DFT results

tetragonal Ag3 Ca2 Ga4 Mg1 [P-4m2, no. 115] by r2SCAN -> per-atom electron population of the occupied Ag(4d) states 9.7, silver 4d band centre (filled states only, Fermi level at zero) -5.34 eV, per-atom electron population of the occupied Ga(4s) states 1.5, gallium 4s band centre (filled states only, Fermi level at zero) -6.19 eV, per-atom electron population of the occupied Ga(4p) states 2.7, gallium 4p band centre (filled states only, Fermi level at zero) -2.36 eV
(001) monoclinic Gd2 O15 W4 surface [P2_1/c, no. 14], O-terminated, with Gd and O beneath, from the bulk band edges by HSE06 -> conduction band minimum below the vacuum level 1.53 eV
MgZn [Cmmm] by r2SCAN -> per-atom electron population of the occupied Zn(3d) states 10, zinc 3d band centre (filled states only, Fermi level at zero) -7.68 eV
tetragonal Br5 Fr2 Pd1 [P4/mmm, no. 123] by r²SCAN+rVV10 shifted to the HSE06 gap -> high-frequency dielectric constant 12.9, long-wavelength refractive-index anisotropy 3.491, birefringence Δn at 589 nm 2.127, threshold energy for direct absorption of 1 per micrometer 1.20 eV, calculated energy difference ΔE (absorption onset minus band gap) 0.13 eV
orthorhombic Hf1 Mn1 Si1 [Pnma, no. 62] by r2SCAN -> C44 119 GPa, C55 108 GPa, C66 133 GPa
wolframite-type ScNbO4 [P2/c], Ti on Nb's site by HSE06 -> charge-state transition level (+1/+3) referenced to the VBM 0.89 eV, charge-state transition level (+1/+3) under the CBM 4.32 eV, charge-state transition level (−1/+1) referenced to the VBM 1.26 eV, charge-state transition level (−1/+1) under the CBM 3.94 eV
monoclinic Ca2 F8 Sr1 V1 [P2/m, no. 10] by r²SCAN+U shifted to the HSE06 gap -> refractive index n (λ → ∞) 1.50, high-frequency dielectric constant 2.24, index of refraction at 589 nm 1.51, long-wavelength refractive-index anisotropy 0.011, birefringence Δn at 589 nm 0.011, Abbe value 83
BaCaZnP2 [Cmc21], Li on Ca's site by r²SCAN+rVV10 with HSE06 band edges -> charge-state transition level (−1/0) referenced to the VBM 0.03 eV, charge-state transition level (−1/0) under the CBM 1.17 eV
Ni3P(101) grown on SrCaSi(100) by r²SCAN+rVV10 (remark: this method failed a lab check: work of separation) -> W_sep 1.97 J m⁻²
rhombohedral Au1 Hf1 N1 [R-3m, no. 166] by r2SCAN -> volume 16.3 Å^3/atom
orthorhombic N1 Zn1 Zr3 [Cmcm, no. 63] by r2SCAN -> elongation of the Wulff shape 1, Wulff shape flatness 1.14, fraction of the Wulff shape covered by the predominant {hkl} family 26 %, weighted surface energy γ̄ (Wulff shape) 1.916 J m⁻², formation energy of a 5 nm nanoparticle -0.753 eV atom⁻¹, ECS sphericity 0.95
RbLi2NbS4 [I-42m] by r²SCAN+rVV10 -> average electron effective mass 1.70 m₀
hexagonal Ca1 Y3 [P-6m2, no. 187], Y-site Hf (next to 12 Y), site fraction 1/27 by r2SCAN -> ΔE_sub 0.46 eV
rhombohedral Co1 Ir3 Sb4 Se3 Te1 [R3, no. 146] by HSE06 -> density ρ 10.28 g/cm^3, mean nearest-neighbor separation 2.558 Å, a-axis lattice constant 8.826 Å, cell parameter along the c axis 10.69 Å, mean Ir–neighbor distance (6 nearest neighbors) 2.591 Å, mean Co–neighbor distance (6 nearest neighbors) 2.551 Å
orthorhombic Hg2 Pb1 S4 Sn1 [Pmmm, no. 47] by PET-MAD-S 1.6 (machine-learned potential) -> incompressibility 62 GPa
hexagonal Al5 C3 N1 [P6_3mc, no. 186], Al-site Tb, 2a (0, 0, 0.19), allowed μi giving the lowest defect ΔHf by r²SCAN with HSE06 band edges -> defect formation energy at the valence band maximum (q = 0) 1.18 eV